Calculated properties

Task: estimate the r2SCAN+DMFT at 600 K with a fixed double counting result for TiCo$_2$Si (Fm$\bar{3}$m).
Answer: light transmittance τ$_v$ (metal film, thickness 10 nm, DMFT) 18 %, energy gap of the paramagnetic phase in the DMFT optical-response calculation 0.0 eV, ∫σ$_{DMFT}$(ω)dω/∫σ$_{band}$(ω)dω for ħω below 0.5 eV 78 %, optical absorption coefficient α at λ = 5000 nm (DMFT) 24.4 per μm, reflectivity at 5000 nm (DMFT) 84 % and share of incident solar energy absorbed by a flat surface in DMFT 49 %

Q: What does r2SCAN+DMFT at 600 K with a fixed double counting give for MnHf$_2$ (Fd$\bar{3}$m)?
A: The light transmittance τ$_v$ (metal film, thickness 10 nm, DMFT) is 20 %, the energy gap of the paramagnetic phase in the DMFT optical-response calculation is 0.0 eV, the ∫σ$_{DMFT}$(ω)dω/∫σ$_{band}$(ω)dω for ħω below 0.5 eV is 103 %, the optical absorption coefficient α at λ = 5000 nm (DMFT) is 20.3 per μm, the reflectivity at 5000 nm (DMFT) is 78 % and the share of incident solar energy absorbed by a flat surface in DMFT is 39.1 %.